Within DFT-r2SCAN, Pd5Pt3SiAs15 in R3 is found to have a magnetic moment of 0.00 μB/formula unit. Within DFT-PBEsol, Fe7Co2Al3 intermetallic in C2/m (remark: another spin order may be lower) is found to have a magnetic moment of 15.77 μB per formula unit. Within DFT-r2SCAN, La4Cu4O4Se3S in P4mm is found to have a total magnetic moment per formula unit of 0.00 μB. RbLiSc2O4 (rubidium lithium scandium oxide) in P63/mmc was studied in r2SCAN+rVV10, where its magnetic moment equals 0.00 μB/formula unit. Within DFT-r2SCAN, Sc2RuBiO6 (scandium ruthenium bismuth oxide) in R3 (remark: another spin order may be lower) is found to have a total spin moment per formula unit of 1.0 μB. TiRhGe in Pnma was studied in DFT-r2SCAN, where its net magnetic moment equals 0.00 μB per formula unit. Within DFT-r2SCAN, zinc-blende aluminum arsenide in F-43m is found to have a total spin moment per formula unit of 0.00 μB. Within DFT-r2SCAN, Y3Fe6CoNi2 intermetallic in R-3m is found to have a net magnetic moment of 15.76 μB per formula unit. Within r2SCANh, ZrPdPb intermetallic in P63/mmc is found to have a total spin moment of 0.00 μB per formula unit. Cs2YbCuCl6 (cesium ytterbium copper chloride) in Fm-3m was studied in r2SCAN+rVV10, where its net magnetic moment equals 1.0 μB/formula unit. Within PBEsol+SOC, K2MnCl4Br2 in I4/mmm (remark: another spin order may be lower) is found to have a total spin moment of 3.00 μB/formula unit. Within DFT-r2SCAN, Li2MgVH6 in R3 is found to have a total spin moment of 3.0 μB per formula unit.